Simulation summary

bismuth gallium sulfide Bi3GaS6 (#36) by r²SCAN+rVV10 and r²SCAN -> stiffness coefficient c44 18.7 GPa, stiffness coefficient c55 18.2 GPa, stiffness coefficient c66 15.3 GPa
chromium nitride Cr3N2 (#167) by r2SCAN meta-GGA -> ρλ product along the least favorable axis 30.4 ×10⁻¹⁶ Ω m², charge-current spin polarization Pj 32 %
GaCuTeSe(11-1) slab (#9), outermost layer Se, subsurface Ga and, on the other side, outermost layer Cu, subsurface Se by r²SCAN+rVV10 -> average surface energy of the two slab faces 0.59 J/m2, average tensile surface stress (τ11 + τ22)/2 -0.2 N/m
baddeleyite-type NbON(11-1) slab, outermost layer O, subsurface N by r2SCAN meta-GGA -> energy of occupied surface states above the valence band maximum 0.16 eV, mean tensile surface stress (τ11 + τ22)/2 4.4 N/m
PtCu3 intermetallic (#221) by r2SCAN meta-GGA -> elastic shear modulus 62 GPa, Young modulus 167 GPa
TiGeO4 (#65), +1.5% uniaxial strain parallel to [001] by DFT (PBEsol) -> theoretical smallest direct gap 1.155 eV
zinc gallium sulfide ZnGa2S4 (#111) by r2SCAN meta-GGA (remark: signs depend on the cell's orientation) -> Pockels tensor component r41 (electronic part) -1.73 pm/V, Pockels tensor component r63 (electronic part) -1.69 pm/V
cerium thorium phosphide Ce5ThP6 (#12) by HSE06 hybrid DFT -> theoretical energy band gap 0.00 eV
YRh (Cmcm) by r2SCAN meta-GGA -> formation energy from the elements -0.81 eV per atom; vs lab value: YRh (Pm-3m): formation enthalpy -152 kJ/mol (298 K, high temperature calorimetry)
indium telluride In7Te10 (#155), Ga-on-In substitution (site 3 of 3), 1-in-14 replacement by HSE06 hybrid DFT -> theoretical largest spacing between adjacent energy levels near the Fermi level 1.657 eV, theoretical HOMO-LUMO energy gap ΔEHL 1.657 eV
barium niobium oxide BaNb2O6 (#51) by r2SCAN meta-GGA -> inverse volume compressibility 141 GPa
LaScPt2Ga intermetallic (#119) by r2SCAN meta-GGA -> electron occupation of the 5d subshell per lanthanum atom 2.0, occupied La 5d band centre relative to EF -2.73 eV, electron occupation of the 4f subshell per lanthanum atom 0.2, occupied La 4f band centre relative to EF -2.24 eV, electron occupation of the 3d subshell per scandium atom 1.8, occupied Sc 3d band centre relative to EF -2.63 eV
AlCu2BS4 (#82), 300 K by r2SCAN meta-GGA -> κ_lat (a axis) 6.7 W/m·K, LTC along the b-axis 6.7 W/m·K, κph ∥ c 8.0 W/m·K
Heusler SnFeCo2 (#225) by r2SCAN meta-GGA (remark: metallic, and in good metals electrons carry most of the heat) -> ratio of bulk to shear moduli (K/G) 2.14, compressional wave velocity 5.67 km s⁻¹, transverse wave speed cT 3.04 km s⁻¹, mean sound velocity vm 3.40 km s⁻¹, Debye characteristic temperature 428 K, minimum lattice thermal conductivity κ_min 1.2 W/m·K
cadmium mercury zinc telluride Cd3HgZn2Te6 (#156), under 1 GPa pressure by GLLB-SC -> theoretical smallest direct gap 0.769 eV
AgKB2Cl8 (#148) by r2SCAN meta-GGA -> Vzz at the K nucleus -0.042 ×10²¹ V/m², EFG asymmetry parameter η at the K site 0.00, magnitude of the K quadrupole coupling constant 0.062 MHz, position of the highest-frequency peak in the potassium NQR spectrum 0.031 MHz, Vzz at the Ag nucleus -1.28 ×10²¹ V/m², EFG asymmetry parameter η at the Ag site 0.00
3C-SiC, Co interstitial by r²SCAN with HSE06 band edges -> zero-phonon line energy E_ZPL for capture of a hole by the defect with charge 0 1.41 eV, lattice relaxation energy for hole capture by the 0 charge state 0.34 eV, mean phonon energy ħω for hole capture at q = 0 79 meV, Huang–Rhys factor S (lower bound, hole capture, q = 0) 4.3, classical NMP hole-capture barrier (initial charge state 0) 0.84 eV, emission peak energy for radiative hole capture in charge state 0 1.07 eV
BaIrIn3 (I4mm), 193Ir Mössbauer spectrum by r2SCAN meta-GGA -> isomer shift at Ir nuclei with respect to a metallic Ir absorber -0.12 mm/s
Fr2AmB2O7 (C2/c) by r2SCAN meta-GGA -> formation energy from the elements -2.37 eV per atom
Mg2Ag6Ga3 intermetallic (#2) by r2SCAN meta-GGA -> Vzz at the Mg nucleus -0.76 ×10²¹ V/m², EFG asymmetry parameter η at the Mg site 0.25, magnitude of the Mg quadrupole coupling constant 3.66 MHz, position of the highest-frequency peak in the magnesium NQR spectrum 1.08 MHz
strontium zinc phosphide Sr2ZnP2 (#36) by r²SCAN+rVV10 and r²SCAN -> phonon frequency ω of the mode with the highest Raman intensity 112 1/cm, percent of the area under the Raman spectrum due to the strongest band 31, scattering efficiency of the most intense Raman band 860 ×10⁻⁹ per cm per sr, differential Raman cross section per unit volume summed over all lines 2700 ×10⁻⁹ per cm per sr, average electronic dielectric constant 8.26
double perovskite MoZnSr2O6 (#87), vacancy on the Mo sublattice by r²SCAN with HSE06 band edges -> emission FWHM at 300 K for hole capture in charge state -2 0.42 eV
MnAl2 intermetallic (#139), double counting: fixed, bands: pbesol, kelvin: 600 by PBEsol+DMFT at 600 K with a fixed double counting -> magnetic-ion contribution to the states at the poorer edge of the DMFT gap (0 if there is no gap or a wide band sets it) 0.00 %
ruarsite (RuAsS) (P21/c) by HSE06 with spin–orbit coupling -> thermoelectric power of the undoped crystal at 900 K 255 μV/K